With r2SCAN, we obtain for KN3O11U in C2/c, monoclinic a minimum N–O interatomic distance of 1.21 Å, a minimum U–O interatomic distance of 1.77 Å and a minimum K–O interatomic distance of 2.79 Å. Calculations on Co4Si14Tm5 in P21/c, monoclinic with r2SCAN yield a minimum Co–Si interatomic distance of 2.26 Å, a distance between nearest silicon atoms of 2.39 Å and a minimum Tm–Si interatomic distance of 2.86 Å. With r2SCAN, we obtain for GaNi3 in I4/mmm, tetragonal a minimum Ni–Ga interatomic distance of 2.48 Å and a distance between nearest nickel atoms of 2.48 Å. With r2SCAN, we obtain for FO4RbS in P-1, triclinic a minimum S–O interatomic distance of 1.44 Å, a minimum O–F interatomic distance of 1.46 Å and a minimum Rb–O interatomic distance of 2.95 Å. With r2SCAN, we obtain for Ag2AlCa6 in Immm, orthorhombic a distance between nearest silver atoms of 2.85 Å, a minimum Ca–Ag interatomic distance of 3.02 Å, a minimum Ag–Al interatomic distance of 3.30 Å and a minimum Ca–Al interatomic distance of 3.33 Å. With r2SCAN, we obtain for CoNiTh2 in P21/m, monoclinic a minimum Th–Co interatomic distance of 2.75 Å and a minimum Th–Ni interatomic distance of 2.83 Å. Calculations on calcium tetrafluoroborate (Ca(BF4)2) in R-3, rhombohedral with r2SCAN+rVV10 yield a minimum B–F interatomic distance of 1.40 Å and a minimum Ca–F interatomic distance of 2.31 Å. With r2SCAN, we obtain for LaMnAl3 in Pm-3m a minimum Mn–Al interatomic distance of 2.33 Å and a minimum La–Al interatomic distance of 3.29 Å. With r2SCAN, we obtain for O9RhV3 in C2/c, monoclinic a minimum V–O interatomic distance of 1.66 Å and a minimum Rh–O interatomic distance of 1.98 Å. With r2SCAN, we obtain for AuCu4Sn in F-43m, cubic a distance between nearest copper atoms of 2.46 Å, a minimum Cu–Au interatomic distance of 2.89 Å and a minimum Cu–Sn interatomic distance of 2.89 Å. With r2SCAN, we obtain for CrRh5Pt6 in Immm a minimum Rh–Pt interatomic distance of 2.70 Å, a distance between nearest rhodium atoms of 2.71 Å and a minimum Cr–Pt interatomic distance of 2.72 Å. Calculations on CoNbNiRu in Pmmm, orthorhombic with r2SCAN yield a minimum Co–Ru interatomic distance of 2.63 Å and a minimum Nb–Ni interatomic distance of 2.63 Å. Calculations on AgO4Te in Pca21, orthorhombic with r2SCAN yield a minimum Te–O interatomic distance of 1.90 Å and a minimum Ag–O interatomic distance of 2.11 Å. With r2SCAN, we obtain for Sr3Sc4O9 in R3 a minimum Sc–O interatomic distance of 2.05 Å and a minimum Sr–O interatomic distance of 2.50 Å. Calculations on NiZr3S6 in R-3 with r2SCAN yield a minimum Ni–S interatomic distance of 2.45 Å and a minimum Zr–S interatomic distance of 2.55 Å. With r2SCAN, we obtain for Ag5Pd6Zn in Cmmm, orthorhombic a minimum Pd–Zn interatomic distance of 2.70 Å and a minimum Pd–Ag interatomic distance of 2.72 Å.